Simulation summary

Sn4Rh2EuCa [Amm2] | r2SCAN | mean Bader charge (Ca) 1.38 e | mean Bader charge (Eu) 1.29 e | mean Bader charge (Rh) -1.13 e | mean Bader charge (Sn) -0.10 e
ZrLi11Sb5 [Cm] | r2SCAN | bulk modulus 31 GPa
Lu6TeS12 [R-3] | SevenNet-0 (machine-learned potential) | volume 22.9 Å³/atom
Cu6HfSc [Pmm2] | r2SCAN | unscreened plasma energy of free electrons 4.31 eV | least unscreened plasma energy over polarisations 3.88 eV | lowest plasmon 13.72 eV | plasmonic quality −ε1/ε2 at 633 nm 0.04 | sunlight absorbed by an opaque piece 40 % | daylight through a 10 nm film 32 %
Sn4TeS3 [Pm] | r²SCAN with spin–orbit coupling (remark: The undoped crystal's own electrons and holes change the coefficient by 10 μV/K or more up to 10¹⁸ per cm³ at 600 K and up to 10¹⁹ at 900 K, and the second set's often at heavier doping and lower temperature too. Those values hang on the gap, and on giving electrons and holes the same relaxation time. r2SCAN usually makes a gap too narrow. HSE06 gives these bands a gap of 0.66 eV) | undoped conductivity over relaxation time (third, 300 K) 1.8e-05 ×10¹⁸ per Ω m s | undoped conductivity over relaxation time (third, 600 K) 0.012 ×10¹⁸ per Ω m s | undoped conductivity over relaxation time (third, 900 K) 0.14 ×10¹⁸ per Ω m s
monoclinic zirconia, complex of a titanium-for-zirconium substitution and an oxygen self-interstitial (Ti_Zr–O_i) | PBE0 (remark: the host may rearrange around Ti_Zr–O_i(-3)) | binding energy (positive if they attract) (Ti_Zr(-1) + O_i(-2) → Ti_Zr–O_i(-3)) -0.01 eV
InCu5Sc12 [Immm] | r2SCAN | volume 20.6 Å³/atom
Rh6FeTa [P4/mmm] | PBEsol+SOC | net magnetic moment 0.45 μB/atom
AlFe7 [Im-3m] | r2SCAN | formation energy -0.10 eV/atom
B27-titanium monoboride | r²SCAN+D4 | net magnetic moment 0.00 μB/atom
In0.1875Ga0.8125As0.5P0.5/Al0.0625Ga0.9375As interface, pseudomorphic on GaAs(001) | HSE06 with spin–orbit coupling | electron barrier from the first layer into the second -0.061 eV | hole barrier from the first layer into the second -0.159 eV | theoretical first layer's gap 1.594 eV | theoretical second layer's gap 1.373 eV
silicon telluride [P-31m], ultrathin sheet, 1 layer | r²SCAN+rVV10 | formation energy 0.08 eV/atom
GaAgSiSe4 [I-4], silicon vacancy (VSi), in the growth that favours it most | r²SCAN+rVV10 with HSE06 band edges (remark: further charges may be stable) | formation energy with Fermi level in mid gap 2.22 eV
PrRhZn [Pnma] | r2SCAN (remark: metallic, and in good metals electrons carry most of the heat) | bulk over shear modulus 3.07 | longitudinal sound speed 4.02 km/s | transverse sound speed 1.91 km/s | mean sound speed 2.15 km/s | Debye temperature 235 K | minimum lattice thermal conductivity 0.59 W/(m K)
CoNbGe (010) surface [Pnma], 5.6 Å film | HSE06 | theoretical band gap 0.00 eV
ScNbO4 [Pnc2], Mg on Sc's site | r²SCAN with HSE06 band edges | transition level above valence band (+2/+1) 0.83 eV | transition level below conduction band (+2/+1) 4.09 eV | transition level above valence band (+1/0) 0.92 eV | transition level below conduction band (+1/0) 4.00 eV | transition level above valence band (0/-1) 1.00 eV | transition level below conduction band (0/-1) 3.91 eV
non-crystalline Si29.3Ge2.4Al2O66.3 | r²SCAN+rVV10 (remark: a learned potential made the glass) | density 2.296 g/cm³ | Young's modulus 67.204 GPa | mean coordination of the cations 4.000 | mean bond length 1.635 Å | formation energy -2.887 eV/atom
Cu2RhZr [I-4m2] | r2SCAN | electrons per atom (filled shells, Zr 4d) 3.2 | band centre from the Fermi level (filled shells, Zr 4d) -2.87 eV | electrons per atom (filled shells, Rh 4d) 8.4 | band centre from the Fermi level (filled shells, Rh 4d) -2.63 eV | electrons per atom (filled shells, Cu 3d) 9.7 | band centre from the Fermi level (filled shells, Cu 3d) -3.39 eV
K3Br2F [Pnma] | r²SCAN+rVV10 | electrons per atom (filled shells, K 3p) 6.0 | band centre from the valence band top (filled shells, K 3p) -11.19 eV | electrons per atom (filled shells, Br 4p) 5.8 | band centre from the valence band top (filled shells, Br 4p) -0.52 eV | electrons per atom (filled shells, F 2p) 5.9 | band centre from the valence band top (filled shells, F 2p) -1.02 eV
GaScMgS4 [Imma] | r2SCAN | mean electron effective mass 0.28 m_e
InCuAuPd [Pmmm] | HSE06 | theoretical band gap 0.00 eV
ZnB3O7H3 [P21/c] | r2SCAN | electrons per atom (filled shells, Zn 3d) 9.9 | band centre from the valence band top (filled shells, Zn 3d) -3.89 eV | electrons per atom (filled shells, H 1s) 0.4 | band centre from the valence band top (filled shells, H 1s) -6.56 eV | electrons per atom (filled shells, B 2p) 1.1 | band centre from the valence band top (filled shells, B 2p) -5.47 eV
YNiSb [F-43m], Ge on Sb's site | r²SCAN with HSE06 band edges | transition level above valence band (0/-1) 0.02 eV | transition level below conduction band (0/-1) 0.42 eV
Ti4GaN3 [P63/mmc] | r2SCAN | density 5.64 g/cm³ | energy above competing phases -19 meV/atom | cohesive energy 6.15 eV/atom | states at Fermi level 0.17 per eV per atom